tetragonal Cd₄SeSPo₂ in #82 by PET-MAD-S 1.6 (machine-learned potential) -> volume of the unit cell 513.9 Å³, number of atoms in the cell 16, volume per atom 32.12 Å³
tetragonal Nb₄VSi₃ in #140 by r²SCAN -> volume of the unit cell (Z = 4) 490.2 Å³, volume per atom 15.32 Å³
orthorhombic PbSiGe₂ in #25 by PBEsol -> volume of the unit cell 103.9 Å³, number of atoms in the cell 4
cubic LaZn in #221 by r²SCAN -> volume of the unit cell 52.81 Å³, number of formula units Z 1
rhombohedral MgHg₃ZnTe₅ in #160 by SOGGA11 -> volume of the unit cell (hexagonal axes) 1097 Å³, number of formula units Z 3
monoclinic SnPO₃ in #12 by optB88-vdW -> volume of the unit cell (20 atoms) 332.5 Å³
hexagonal RhSn in #191 by r²SCAN -> volume of the unit cell 116.4 Å³, number of formula units Z 3, volume per atom 19.40 Å³
tetragonal Tc₃Si in #123 by r²SCAN -> volume of the unit cell 53.88 Å³, number of formula units Z 1
rhombohedral CdCoSe₂ in #160 by optB88-vdW -> volume of the unit cell (hexagonal axes, 12 atoms) 293.3 Å³
rhombohedral Ca₄AuInPb₂ in #166 by r²SCAN -> volume of the unit cell (hexagonal axes, Z = 3) 669.1 Å³, volume per atom 27.88 Å³
orthorhombic TiIn in #62 by r²SCAN -> volume of the unit cell (8 atoms) 153.4 Å³, volume per atom 19.18 Å³
orthorhombic Ti₂Sn₃Si in #51 by r²SCAN -> volume of the unit cell 234.8 Å³, number of atoms in the cell 12, volume per atom 19.57 Å³
rhombohedral Cu₂Ni₃Sn₂ in #166 by HSE06 -> volume of the unit cell (hexagonal axes) 292.2 Å³, number of atoms in the cell 21, volume per atom 13.91 Å³
monoclinic Bi₂Hg₃S₂Cl₈ in #12 by LDA -> volume of the unit cell (Z = 2) 752.1 Å³, volume per atom 25.07 Å³
K2PdS2 in Cmc21 by r²SCAN -> volume of the unit cell (Z = 4) 498.4 Å³, volume per atom 24.92 Å³
GaBAsSb in R3m by PET-OMAD-S (machine-learned potential) -> volume of the unit cell (hexagonal axes) 242.3 Å³, number of formula units Z 3
orthorhombic InNb₃O₈ in #63 by r²SCAN -> volume of the unit cell (48 atoms) 745.0 Å³
alpha-NaVO₃ by PBE -> volume of the unit cell 594.0 Å³, number of atoms in the cell 40
orthorhombic Hg₂Zn₃₃IrTe₃₆ in #25 by r²SCAN -> volume of the unit cell (Z = 1) 2076 Å³
rhombohedral YSc₄In₂N₇ in #160 by PBEsol -> volume of the unit cell (hexagonal axes) 504.8 Å³, number of formula units Z 3
SC16 GaAs in #205 by RPBE -> volume of the unit cell (Z = 8) 364.0 Å³
B2 LaAg by vdW-DF2 -> volume of the unit cell 61.26 Å³, number of formula units Z 1
HfSbSe4 in C2/m by r²SCAN+D3(BJ) -> volume of the unit cell (12 atoms) 315.3 Å³
TiNbMoAl in F-43m by PET-OMat-S (machine-learned potential) -> volume of the unit cell 264.7 Å³, number of formula units Z 4, volume per atom 16.54 Å³